Simulation summary

Calculations on tetragonal divanadium pentoxide (space group P4/n) with r2SCAN+D4 yield a total magnetic moment per formula unit of 0.00 μB.
With r²SCAN, we obtain for ErAu4 (space group I4/m) (remark: other calculations of this phase find no net moment) a total magnetic moment per formula unit of 2.90 μB.